Q: What does r2SCAN+U, from the elastic constants give for mcbirneyite (V2Cu3O8)?
A: The polycrystalline P-wave velocity VP is 5.25 km s⁻¹, the transverse elastic wave velocity vt of the polycrystalline material is 2.77 km s⁻¹ and the Debye temperature θD calculated from elastic constants is 387 K.